Simulation summary

| Formula | Symmetry | Method | r2SCAN-calculated energy of nondissociative adsorption of CH₄ [eV] |
|---|---|---|---|
| YBe₂(101̄1) surface | P6/mmm, hexagonal | r²SCAN | -0.17 |
| MnP-type platinum monogermanide(010) surface | Pnma, orthorhombic | r²SCAN | -0.06 |
| monoclinic Gd₂MoO₆(421̄) surface | - | r²SCAN | -0.30 |